derived from AMSET without the carriers' screening of phonons (r2SCAN's bands fitted to HSE06's, with spin-orbit coupling), and from the phonons' Boltzmann equation (r2SCAN) gives Cu2AlBS4 (I-4) a peak figure of merit with electrons at 900 K for the lattice scaled from 300 K of 0.497.